Simulation summary

- Cu$_{2}$CdSiTeS$_{3}$ [Cm, no. 8]: HSE06 + SOC undoped thermopower S at 900 K with relaxation time inversely proportional to the DOS -926 μV/K
- Ag$_{2}$ZnFeO$_{4}$ [P2/m, no. 10]: HSE06 magnitude of the largest Fe magnetic moment within atomic spheres 3.67 μ_B
- Sn$_{3}$PbSi$_{2}$ [Imm2, no. 44], in the unit cell of Sn$_{3}$GeSi$_{2}$: PET-OMAD-S (machine-learned potential) lowest Γ-point phonon frequency excluding acoustic modes (imaginary reported as negative) 18.23 1/cm
- SnGe4Se5 [C2/m]: r2SCAN calculated band gap 0.00 eV